{"compound": "BiCu₃O₈Se₂Cl francisite", "method": "r²SCAN+D4", "conventional cell volume (Z = 2) [Å³]": 437.7, "volume per atom [Å³]": 14.59}
{"compound": "ordered MoTe₀.₅Se₁.₅", "space_group": "P3m1", "method": "r²SCAN+D4", "conventional cell volume (6 atoms) [Å³]": 131.7}
{"compound": "ScInN2", "space_group": "R-3m", "method": "PBE", "unit cell volume (hexagonal axes) [Å³]": 147.3, "number of formula units Z": 3}
{"compound": "MnMoV₂", "space_group": "F4̄3m", "method": "mBEEF", "unit cell volume (Z = 4) [Å³]": 205.1}
{"compound": "Ru3Ni", "space_group": "Pmm2", "method": "r²SCAN", "unit cell volume [Å³]": 51.58, "number of atoms in the cell": 4}
{"compound": "YLaLi₂Se₄", "space_group": "P2/m", "method": "MACE-MPA-0 (machine-learned potential)", "unit cell volume (8 atoms) [Å³]": 198.3}
{"compound": "ordered Ga₀.₅Al₀.₅Bi", "space_group": "R3m", "method": "PBE+rVV10L", "unit cell volume (hexagonal axes, 12 atoms) [Å³]": 393.7, "volume per atom [Å³]": 32.81}
{"compound": "AlOs", "space_group": "Pm3̄m", "method": "PBEsol", "volume of the conventional unit cell (Z = 1) [Å³]": 26.86, "volume per atom [Å³]": 13.43}
{"compound": "Sn₂AlAu", "space_group": "P3̄m1", "method": "PBEsol", "volume of the unit cell (Z = 1) [Å³]": 90.84}
{"compound": "Ca2Mg2CdO5", "space_group": "Immm", "method": "MACE-MPA-0 (machine-learned potential)", "unit cell volume [Å³]": 244.7, "number of formula units Z": 2}
{"compound": "Li5Cu3", "space_group": "P4/mmm", "method": "r²SCAN", "remark": "doubtful: two programs disagree under PBEsol", "unit cell volume (Z = 1) [Å³]": 111.6, "volume per atom [Å³]": 13.95}
{"compound": "PtSrGe₃", "space_group": "I4mm", "method": "SOGGA", "unit cell volume [Å³]": 199.6, "number of formula units Z": 2, "volume per atom [Å³]": 19.96}
{"compound": "CaO", "space_group": "P6₃/mmc", "method": "rigid-ion Morse (force field)", "conventional cell volume (4 atoms) [Å³]": 67.04}
{"compound": "ZnBaOS", "space_group": "Cmcm", "method": "rVV10", "conventional cell volume [Å³]": 319.7, "number of formula units Z": 4, "volume per atom [Å³]": 19.98}
{"compound": "AuNiGdLa", "space_group": "Amm2", "method": "r²SCAN", "cell volume V [Å³]": 191.8, "number of atoms in the cell": 8}
{"compound": "PtZnS₂", "space_group": "P4₂/mmc", "method": "r²SCAN", "unit-cell volume (8 atoms) [Å³]": 153.9}